Hf4N3 (C2/m) by r2SCAN => hull distance 63 meV/atom, cohesive energy 7.32 eV atom⁻¹, density of states at the Fermi level 0.38 per eV per atom, bare linear specific-heat coefficient γb 6.23 mJ/(mol K²), ρ_calc 13.54 g/cm3, E_form (SOC) -1.634 eV atom⁻¹
tetragonal Ba₂MgAu₃As₄ (P4̄m2) by r2SCAN => hull distance 66 meV/atom, cohesive energy 3.49 eV atom⁻¹, density of states at the Fermi level 0.19 per eV per atom, bare linear specific-heat coefficient γb 4.5 mJ/(mol K²), ρ_calc 8.41 g/cm3, E_form (SOC) -0.747 eV atom⁻¹
orthorhombic Sc₅Ge₄ (Pnma) by r2SCAN, harmonic => upper bound over lower bound of the lowest forbidden phonon frequency range (DFT-r2SCAN, 1 if there is none) 1, DFT-r2SCAN zero point energy 32.8 meV/atom, r2SCAN vibrational entropy at 298 K 281.7 J/(mol K)
tetragonal Th₅Sc₃ (P4/mmm) by r2SCAN => hull distance 50 meV/atom, cohesive energy 5.17 eV atom⁻¹, density of states at the Fermi level 1.28 per eV per atom, bare linear specific-heat coefficient γb 24.08 mJ/(mol K²), ρ_calc 9.07 g/cm3, E_form (SOC) 0.038 eV atom⁻¹
rhombohedral Ca₂Ni₁₂Cu₅ (R3̄m) by r2SCAN => hull distance 59 meV/atom, cohesive energy 4.19 eV atom⁻¹, density of states at the Fermi level 1.14 per eV per atom, bare linear specific-heat coefficient γb 50.9 mJ/(mol K²), ρ_calc 7.64 g/cm3
W3Cu (Pm-3n) by PBEsol => average linear CTE at room temperature 6.613 ×10⁻⁶ K⁻¹, Grüneisen parameter at room temperature 2.078, constant-pressure heat capacity at room temperature 98.24 J/(mol K), entropy at 298.15 K 141.36 J/(mol K)
trigonal Sr₃AuPO₂ (P3m1) by PET-OMat, harmonic, on a structure that the potential relaxed and DFT didn't => ω_upper/ω_lower of the lowest phonon gap (MLIP, 1 if none) 1, zero-point energy from a machine-learned potential 33.5 meV/atom, vibrational entropy at 298 K from a machine-learning potential 238.0 J/(mol K)
ZrSnO4 (P2/c) by r2SCAN, harmonic, at constant volume => harmonic heat capacity at 298 K by r2SCAN 112.8 J/(mol K)
monoclinic Sc₂AlGe (P2₁/m) by r2SCAN => hull distance 83 meV/atom, cohesive energy 4.58 eV atom⁻¹, density of states at the Fermi level 0.60 per eV per atom, bare linear specific-heat coefficient γb 5.64 mJ/(mol K²), ρ_calc 3.93 g/cm3
Ag2HgSiTe3Se (Cm) by r2SCAN+rVV10 => heat capacity Cv at 50 K 102.4 J/(mol K), heat capacity Cv at 100 K 151.2 J/(mol K), heat capacity Cv at 200 K 181.6 J/(mol K), heat capacity Cv at 298 K 190.4 J/(mol K), heat capacity Cv at 600 K 196.8 J/(mol K), heat capacity Cv at 1000 K 198.4 J/(mol K)
hexagonal Ta₂InC (P6₃/mmc) by r2SCAN => hull distance 59 meV/atom, cohesive energy 6.95 eV atom⁻¹, density of states at the Fermi level 0.40 per eV per atom, bare linear specific-heat coefficient γb 3.76 mJ/(mol K²), ρ_calc 13.07 g/cm3, E_form (SOC) -0.468 eV atom⁻¹
tetragonal VCo₄Ga₅ (P4/mmm) by r2SCAN => hull distance 58 meV/atom, cohesive energy 3.97 eV atom⁻¹, density of states at the Fermi level 0.24 per eV per atom, bare linear specific-heat coefficient γb 5.6 mJ/(mol K²), ρ_calc 8.62 g/cm3